Compound; Space group; Method; Result
TaRh2Ir8; C2/m; r²SCAN; "N_5d(EF) of Ta in states/(eV·Ta atom) 0.37; N_4d(EF) of Rh in states/(eV·Rh atom) 1.11; N_5d(EF) of Ir in states/(eV·Ir atom) 0.83"
EuAl3CmO7; Cmm2; r²SCAN; "N_5d(EF) of Eu in states/(eV·Eu atom) 0.003; N_4f(EF) of Eu in states/(eV·Eu atom) 0.57; N_3p(EF) of Al in states/(eV·Al atom) 0.00; curium 6d projected DOS at the Fermi energy per eV per curium atom 0.001; curium 5f projected DOS at the Fermi energy per eV per curium atom 0.003; N_2p(EF) of O in states/(eV·O atom) 0.001"
cubic uranium trisilicide (USi3); No. 221; r²SCAN; "N_6d(EF) of U in states/(eV·U atom) 0.12; N_5f(EF) of U in states/(eV·U atom) 1.17; N_3p(EF) of Si in states/(eV·Si atom) 0.13"
Sc5MgAl3; P63/mcm; r²SCAN; "N_3d(EF) of Sc in states/(eV·Sc atom) 1.05; N_3p(EF) of Al in states/(eV·Al atom) 0.17"
monoclinic Y2IrGa; No. 11; r²SCAN; "N_4d(EF) of Y in states/(eV·Y atom) 0.78; N_5d(EF) of Ir in states/(eV·Ir atom) 0.42; N_4s(EF) of Ga in states/(eV·Ga atom) 0.053; N_4p(EF) of Ga in states/(eV·Ga atom) 0.92"
orthorhombic ZrIrIn; No. 62; r²SCAN; "N_4d(EF) of Zr in states/(eV·Zr atom) 0.70; N_5d(EF) of Ir in states/(eV·Ir atom) 0.30; N_5s(EF) of In in states/(eV·In atom) 0.026; N_5p(EF) of In in states/(eV·In atom) 0.28"
rhombohedral MgCuGa2; No. 160; r²SCAN; "N_3d(EF) of Cu in states/(eV·Cu atom) 0.062; N_4s(EF) of Ga in states/(eV·Ga atom) 0.069; N_4p(EF) of Ga in states/(eV·Ga atom) 0.26"
rhombohedral Cs2AlTe3O12; No. 166; r²SCAN; "N_3p(EF) of Al in states/(eV·Al atom) 0.011; N_5s(EF) of Te in states/(eV·Te atom) 0.001; N_5p(EF) of Te in states/(eV·Te atom) 0.011; N_2p(EF) of O in states/(eV·O atom) 0.43"